At the DFT-r2SCAN level, ZrRh4Zn2Ge (P4/mmm) shows an electrons per atom (filled shells, Ge 4s) of 1.4, a band centre from the Fermi level (filled shells, Ge 4s) of -10.15 eV, an electrons per atom (filled shells, Ge 4p) of 3.0 and a band centre from the Fermi level (filled shells, Ge 4p) of -4.74 eV. At the TASK level, In4GaAsBi4 (Imm2) shows a density of states within about 0.2 eV of the Fermi level of 0.034 states/eV per atom.